DFT results

Formula	Symmetry	Case	Method	Remark	Result
tetragonal perovskite BaTiO₃	-	niobium dopant on a titanium site (NbTi)	r2SCAN with HSE06 band edges	further charges may be stable; By its imaginary polar vibration the perfect crystal would distort at 0 K, and these numbers are for the undistorted form	E_CBM - E(+/0) 0.00 eV
RbCaTiF6	Imma	-	DFT-HSE06	-	computed band-gap energy 3.3 eV
Mg₃Au₃Al₂	P6₃/mcm, #193	-	DFT-r2SCAN	-	σ_abs/V for a small spherical nanoparticle in water at λ = 400–700 nm 12 μm²/μm³; σ_abs/V for a small spherical nanoparticle in water at λ = 700–1350 nm 2.6 μm²/μm³
single-layer zirconium diselenide contacted by rhodium(100)	-	-	r2SCAN+rVV10	-	work per unit area to rigidly separate the interface 1.56 J m⁻²; interfacial separation d_int 2.17 Å; work function Φ of the contact 5.20 eV; shift of the vacuum level caused by the 2D overlayer -0.0804 eV
Ni3Ga2Al2	R-3m	-	DFT-r2SCAN	-	magnitude of the Al quadrupole coupling constant 6.70 MHz; highest zero-field quadrupole resonance frequency of the Al nuclei 2.01 MHz
CaBi2O4	R-3m	-	r2SCAN+rVV10	-	E_hull 99 meV per atom; cohesive energy Ec 4.50 eV atom⁻¹; ρ_calc 6.82 g/cm3; formation energy per atom including spin-orbit coupling -1.720 eV atom⁻¹
struvite-type TlMgPO₄·6H₂O	-	-	DFT-HSE06	-	computed band-gap energy 6.1 eV
MnNiSn	P6₃/mmc, #194	lattice fixed to that of MnNiGe	r2SCAN-L	-	net spin moment 0.9 Bohr magnetons per atom
La₂Fe₅B₄	Fmmm, #69	-	DFT-r2SCAN	-	per-atom electron population of the occupied B(2p) states 2.6; band center ε_2p − EF of occupied B states -3.12 eV
Ba₂CaGa₃Sn₄	P4̄m2, #115	-	DFT-r2SCAN	-	computed band-gap energy 0.0 eV
largely disordered LuTi on amorphous ZrO2 with 4.5 O/nm² between them	-	-	r2SCAN with HSE06 band edges	a learned potential made the glass; doubtful	p-type barrier height 4.443 eV
Mg2In2Se5	P-3m1	Se 3d5/2 core level	DFT-HSE06	-	binding energy relative to the valence band maximum 52.50 eV
NiMn₂(PO₄)₃	C2, #5	-	r2SCAN+U and HSE06	-	vibrational frequency with the highest IR intensity 937 1/cm; integrated molar absorption coefficient of the strongest IR band 2547 km/mol; total IR intensity 21360 km/mol; frequency of the highest polar LO mode 1294 1/cm
KNaWBr₆	P3̄1c, #163	-	r2SCAN+U+rVV10	-	E_hull 42 meV per atom; ρ_calc 4.07 g/cm3
Li₅SrMgBi₂Sb	R3m, #160	temperature: 300	r2SCAN+rVV10	-	lattice thermal conductivity along [001] at 300 K obtained by solving the BTE with r2SCAN force constants 1.15 W m⁻¹ K⁻¹
cubic calcium oxide (100) deposited on P-AuBr(001)	-	-	r2SCAN+rVV10 with HSE06 band edges	-	valence-band offset (CaO minus AuBr) 0.529 eV; conduction-band offset (CaO minus AuBr) 3.34 eV
TiWO₄(010) surface	Cmmm, #65	-	r2SCAN+rVV10	-	work function Φ 5.2 eV
C₇H₅Cl₂O₂Re	P2₁/m, #11	-	r2SCAN+rVV10	-	per-atom electron population of the occupied Re(5d) states 5.4; rhenium 5d band centre (filled states only, valence band top at zero) -3.17 eV; per-atom electron population of the occupied H(1s) states 0.6; hydrogen 1s band centre (filled states only, valence band top at zero) -6.81 eV; per-atom electron population of the occupied C(2p) states 2.6; carbon 2p band centre (filled states only, valence band top at zero) -5.67 eV
MgSn₂S₃	Pnma, #62	indium dopant on a tin site (InSn)	derived from HSE06, and from the study of a defect (r2SCAN+rVV10, against HSE06's band edges, with one trapped carrier's self-interaction removed)	-	depth of the dopant acceptor level from the nearest band edge 0.69 eV
Y4O(NO3)(OH)9	P21	-	DFT-r2SCAN	-	NLO coefficient d_powder 0.37 pm/V; largest nonlinear optical coefficient d with fundamental and second harmonic polarised in the same direction 0.61 pm/V; Miller's ratio 0.052 pm/V
CaAu₆In₂	C2/m, #12	-	DFT-r2SCAN	-	CIELAB lightness 87; color coordinate a* 0.00; CIELAB b* (+ yellow, − blue) 3; chroma (C*ab) 3
YCoB4	Pbam	-	DFT-r2SCAN	-	net spin moment 0.0 Bohr magnetons per atom
ZrMn4Al8	I4/mmm	-	DFT-r2SCAN	-	average volume per atom 15 Å^3/atom
C₂₁H₁₅F₂NO	P2₁, #4	-	r2SCAN+rVV10	-	O-site Vzz 17.2 ×10²¹ V/m²; (Vxx − Vyy)/Vzz at the O site 0.69; magnitude of the O quadrupole coupling constant 10.7 MHz; highest zero-field quadrupole resonance frequency of the O nuclei 2.97 MHz; N-site Vzz -9.95 ×10²¹ V/m²; (Vxx − Vyy)/Vzz at the N site 0.32